| Compound | Space group | Method | Imaginary part of the dielectric constant due to interband transitions at 3 eV | Imaginary part of the dielectric constant due to interband transitions at 5 eV |
|---|---|---|---|---|
| hexagonal Al5Ir2 | P6_3/mmc | r²SCAN | 13 | 12 |